Computed values

When Co3OF5 (#2) is calculated with r2SCAN+U, the total spin moment per formula unit is 1.00 μB.

When Ba2LuBiO6 (C2/m) is calculated with GGA-PBE, the total spin moment per formula unit is 0.00 μB.

We ran r2SCAN+U on Mg4MnO5 (#87) and found that its total spin moment per formula unit is 0.00 μB.

When TmFe2Si2 (#139) is calculated with PBEsol+SOC, the total spin moment per formula unit is 2.26 μB.

When TiMn2 (#63) is calculated with r²SCAN, the total spin moment per formula unit is 1.9 μB.

When Cs2MnS2 (Ibam) is calculated with WC (remark: other calculations of this phase find no net moment), the total spin moment per formula unit is 5.0 μB.

When VO (#59) is calculated with HSE, the total spin moment per formula unit is 0.00 μB.

We ran r²SCAN on BaBi2Nb2O9 (#36) and found that its total spin moment per formula unit is 0.00 μB.

We ran HSE on CaTiAsI (#25) (remark: another spin order may be lower) and found that its total spin moment per formula unit is 2.0 μB.

When NaCuHfS3 (#63) is calculated with r2SCAN+rVV10, the total spin moment per formula unit is 0.00 μB.

When Ta12Au6N5 (#12) is calculated with r²SCAN, the total spin moment per formula unit is 0.00 μB.

When MgNi2 (#227) is calculated with r²SCAN, the total spin moment per formula unit is 0.58 μB.

When Ag3RuCl6 (#176) is calculated with r2SCAN+rVV10, the total spin moment per formula unit is 1.0 μB.

When AgCNO (#63) is calculated with r2SCAN+D4, the total spin moment per formula unit is 0.00 μB.

We ran GGA-PBEsol on Cr7Ni (#229) (remark: doubtful; another spin order may be lower) and found that its total spin moment per formula unit is 2.07 μB.

When Na2Cu4TiWTe8 (I-4m2) is calculated with r²SCAN, the total spin moment per formula unit is 0.00 μB.